DFT results

Fe3 Si1(1 0 0) slab (No. 223) | RPBE | oxygen adsorption energy calculated with the RPBE functional -0.54 eV | carbon adsorption energy calculated with the RPBE functional 2.05 eV | difference in energy of adsorption (C minus O) at the GGA-RPBE level 2.59 eV